formula & space group & theory & C_abs/V of a small sphere in water (400–700 nm) [μm²/μm³] & C_abs/V of a small sphere in water (700–1350 nm) [μm²/μm³] \\
\hline
rhombohedral CaAu4ZnGa2 & R-3m & DFT (r2SCAN) & 17 & 2.8 \\
tetragonal Mg5NiAg & P4/mmm & DFT (r2SCAN) & 13 & 3.8 \\
orthorhombic CaCo2RhSi2 & Imma & DFT (r2SCAN) & 18 & 6.3 \\
orthorhombic La5PtAg2 & Pbam & DFT (r2SCAN) & 26 & 4.7 \\
monoclinic La2NiSnN & P2_1/m & DFT (r2SCAN) & 17 & 7.4 \\
hexagonal Sr2CaAu6 & P6/mmm & DFT (r2SCAN) & 23 & 14 \\
rhombohedral MgZr4C3 & R-3m & DFT (r2SCAN) & 15 & 6.0 \\
orthorhombic YScZr2N4 & Imma & DFT (r2SCAN) & 40 & 4.2 \\